DFT results

1. HfKCl14 [P1]: r2SCAN+rVV10 EFG Vzz (K) -0.54 ×10²¹ V/m², K quadrupolar asymmetry parameter ηQ 0.57, magnitude of the K quadrupole coupling constant 0.783 MHz, maximum potassium nuclear quadrupole resonance (NQR) frequency 0.412 MHz, EFG Vzz (Hf) 21.2 ×10²¹ V/m², Hf quadrupolar asymmetry parameter ηQ 0.50
2. AgCs2Br7 [I4/mmm]: r2SCAN+rVV10 EFG Vzz (Cs) 1.30 ×10²¹ V/m², Cs quadrupolar asymmetry parameter ηQ 0.00, magnitude of the Cs quadrupole coupling constant 0.108 MHz, maximum cesium nuclear quadrupole resonance (NQR) frequency 0.023 MHz, EFG Vzz (Ag) -9.22 ×10²¹ V/m², Ag quadrupolar asymmetry parameter ηQ 0.00
3. MoMnPd4 [P4/mmm]: DFT (r2SCAN) EFG Vzz (Mo) 1.28 ×10²¹ V/m², Mo quadrupolar asymmetry parameter ηQ 0.00, magnitude of the Mo quadrupole coupling constant 0.683 MHz, maximum molybdenum nuclear quadrupole resonance (NQR) frequency 0.205 MHz, EFG Vzz (Mn) -2.36 ×10²¹ V/m², Mn quadrupolar asymmetry parameter ηQ 0.00
4. HgCu2Cs3F9 [C2]: r2SCAN+U EFG Vzz (Cu) -21.4 ×10²¹ V/m², Cu quadrupolar asymmetry parameter ηQ 0.48, magnitude of the Cu quadrupole coupling constant 114 MHz, maximum copper nuclear quadrupole resonance (NQR) frequency 59.0 MHz
5. AlKP [C2/m]: DFT (r2SCAN) EFG Vzz (K) -0.79 ×10²¹ V/m², K quadrupolar asymmetry parameter ηQ 0.06, magnitude of the K quadrupole coupling constant 1.15 MHz, maximum potassium nuclear quadrupole resonance (NQR) frequency 0.574 MHz, EFG Vzz (Al) -1.39 ×10²¹ V/m², Al quadrupolar asymmetry parameter ηQ 0.58
6. K7O2IBr2 [I4/mmm]: r2SCAN+rVV10 EFG Vzz (O) 0.63 ×10²¹ V/m², O quadrupolar asymmetry parameter ηQ 0.00, magnitude of the O quadrupole coupling constant 0.388 MHz, maximum oxygen nuclear quadrupole resonance (NQR) frequency 0.116 MHz, EFG Vzz (I) -0.91 ×10²¹ V/m², I quadrupolar asymmetry parameter ηQ 0.00
7. PtSc3N [Pm-3m]: DFT (r2SCAN) EFG Vzz (Sc) -7.34 ×10²¹ V/m², Sc quadrupolar asymmetry parameter ηQ 0.00, magnitude of the Sc quadrupole coupling constant 39.0 MHz, maximum scandium nuclear quadrupole resonance (NQR) frequency 8.36 MHz, EFG Vzz (Pt) 0.00 ×10²¹ V/m², EFG Vzz (N) 0.00 ×10²¹ V/m²
8. BeTl2Br4 [P21/m]: r2SCAN+rVV10 EFG Vzz (Be) 0.05 ×10²¹ V/m², Be quadrupolar asymmetry parameter ηQ 0.20, magnitude of the Be quadrupole coupling constant 0.064 MHz, maximum beryllium nuclear quadrupole resonance (NQR) frequency 0.032 MHz